{"formula": "In3Pt2Sc2Y", "sg": "Amm2, No. 38", "xc": "r2SCAN", "elastic shear modulus [GPa]": 42.0, "modulus of elasticity [GPa]": 110, "lateral contraction ratio ν": 0.31, "density [g/cm³]": 8.91, "bulk modulus of elasticity [GPa]": 95.2, "universal anisotropy factor AU": 0.33}
{"formula": "NaI3O8", "sg": "P-4, No. 81", "xc": "r2SCAN", "elastic shear modulus [GPa]": 12, "modulus of elasticity [GPa]": 29}